Calculated properties

- tetragonal ordered PtCd0.5Zn0.5 (space group P4/mmm, no. 123): r2SCAN electric field gradient Vzz at Cd -6.01 ×10²¹ V/m², EFG asymmetry parameter η at the Cd site 0.00, electric field gradient Vzz at Zn -1.85 ×10²¹ V/m², EFG asymmetry parameter η at the Zn site 0.00, Zn NQCC (absolute value) 5.47 MHz, frequency of the uppermost Zn NQR line 1.64 MHz
- trigonal Am2O2S (space group P-3m1, no. 164): r2SCAN average volume per atom 17.9 Å³/atom
- Rh3Pt (space group C2/m): r2SCAN reflectivity at 450 nm 77 %, reflectivity at 550 nm 82 %, reflectivity at 633 nm 83 %, reflectivity at 650 nm 83 %
- orthorhombic TlPO4 (space group Cmcm, no. 63), at 600 kelvin: r2SCAN lattice contribution to the thermal conductivity along a within one grain of size 100 nm 2.0 W/m-K, phonon thermal conductivity in the b direction inside one 100 nm grain 1.1 W/m-K, c-axis κph within one 100 nm crystallite 1.5 W/m-K